DFT results

At the MACE-MPA-0 (machine-learned potential) level, TiVO4 (Cmmm) shows a volume of the conventional unit cell of 127.0 Å³, a number of atoms in the cell of 12 and a volume per atom of 10.58 Å³. According to r²SCAN, N₆Th₃W (Cmc2₁) has a volume of the conventional unit cell of 647.6 Å³ and a number of atoms in the cell of 40. According to r²SCAN+rVV10, V2O5 (C2/m) has a volume of the conventional unit cell (Z = 4) of 363.2 Å³ and a volume per atom of 12.97 Å³. At the AM05 level, Ge₃SSeSn₃Te₄ (Cm) shows a volume of the conventional unit cell (24 atoms) of 647.7 Å³. According to r²SCAN+rVV10, GeBSe4 (I41/a) has a volume of the conventional unit cell of 541.7 Å³ and a number of formula units Z of 4. At the PET-MAD-S 1.6 (machine-learned potential) level, Ga₂NP (P-4m2) shows a volume of the conventional unit cell (Z = 2) of 122.8 Å³. At the r²SCAN+D3(BJ) level, GeIrV (P-42m) shows a volume of the conventional unit cell (12 atoms) of 195.6 Å³ and a volume per atom of 16.30 Å³. According to MACE-MPA-0+D3(BJ) (machine-learned potential), C12H10Br2CdN2O4 (P-1) (remark: doubtful: it relaxed to a cell whose proportions differ from the given one's by over 8%) has a volume of the conventional unit cell (Z = 1) of 369.6 Å³. According to GGA-PBEsol, BaGaN (P4/nmm) has a volume of the conventional unit cell of 125.9 Å³, a number of formula units Z of 2 and a volume per atom of 20.99 Å³. According to GGA-PBE, Cu₃Ni₅ (I4/mmm) has a volume of the conventional unit cell of 179.8 Å³, a number of atoms in the cell of 16 and a volume per atom of 11.24 Å³. According to DFT-LDA, CdPt₂Zn (P4/mmm) has a volume of the conventional unit cell of 59.20 Å³, a number of formula units Z of 1 and a volume per atom of 14.80 Å³. At the HSE level, LaCu3Ti4O12 (Immm) shows a volume of the conventional unit cell of 414.4 Å³, a number of atoms in the cell of 40 and a volume per atom of 10.36 Å³. According to GGA-PBEsol, AlGa3P2As2 (Cm) has a volume of the conventional unit cell of 342.9 Å³, a number of formula units Z of 2 and a volume per atom of 21.43 Å³. According to r²SCAN, CdSb₂Sn (Fdd2) has a volume of the conventional unit cell of 1120 Å³ and a number of formula units Z of 8. At the r²SCAN+rVV10 level, Al₃F₁₃In₂K₂ (C2/m) shows a volume of the conventional unit cell of 554.4 Å³ and a number of formula units Z of 2. According to rev-vdW-DF2, Hf₂N (P4₂/mnm) has a volume of the conventional unit cell (Z = 2) of 91.53 Å³. At the optB88-vdW level, O₃Sb₂ (Pmmn) shows a volume of the conventional unit cell of 167.4 Å³, a number of formula units Z of 2 and a volume per atom of 16.74 Å³. According to r²SCAN, B₂Gd₂GeO₈ (P2₁/c) has a volume of the conventional unit cell of 558.5 Å³ and a number of formula units Z of 4. At the r²SCAN level, CuLa₂O₂PdSb₂ (P-4m2) shows a volume of the conventional unit cell (8 atoms) of 163.5 Å³. At the HSE level, beta-tin Ge (I4₁/amd) shows a volume of the conventional unit cell of 74.20 Å³, a number of atoms in the cell of 4 and a volume per atom of 18.55 Å³. According to WC, GeMgSe₂ (R-3m) has a volume of the conventional unit cell (hexagonal axes) of 255.5 Å³ and a number of formula units Z of 3. At the PBEsol+D3 level, CdS (P6₃/mmc) shows a volume of the conventional unit cell of 78.99 Å³ and a number of formula units Z of 2. At the r²SCAN level, Fe₂LiMnO₄ (I-4m2) shows a volume of the conventional unit cell (Z = 2) of 152.8 Å³ and a volume per atom of 9.550 Å³. At the r²SCAN level, Cd3ZnSe4 (Cm) shows a volume of the conventional unit cell of 435.8 Å³ and a number of formula units Z of 2. According to OFR2, rock salt CaSe (Fm-3m) has a volume of the conventional unit cell (Z = 4) of 201.8 Å³. At the r²SCAN+D3(BJ)+SOC level, PtV₆W (I4/mmm) shows a volume of the conventional unit cell of 214.3 Å³ and a number of formula units Z of 2. At the r²SCAN level, CaPt3P2F2 (C2/m) shows a volume of the conventional unit cell (Z = 8) of 1024 Å³ and a volume per atom of 16.00 Å³. At the MS1 level, AsCaK (P4/nmm) shows a volume of the conventional unit cell (6 atoms) of 205.4 Å³ and a volume per atom of 34.23 Å³. At the GGA-PBEsol level, Sc2CoNiO6 (P4mm) shows a volume of the conventional unit cell of 105.2 Å³ and a number of atoms in the cell of 10. According to SevenNet-l3i5 (machine-learned potential), Ir₂NP₃ (P2₁) (remark: doubtful: it relaxed to a cell whose proportions differ from the given one's by over 8%) has a volume of the conventional unit cell of 174.0 Å³ and a number of formula units Z of 2. According to GGA-PBEsol, HfN₂Ti₃Zr₄ (Fmmm) has a volume of the conventional unit cell of 657.2 Å³ and a number of formula units Z of 4. At the GGA-PBEsol level, SiSn (P63mc) shows a volume of the conventional unit cell of 107.8 Å³ and a number of formula units Z of 2.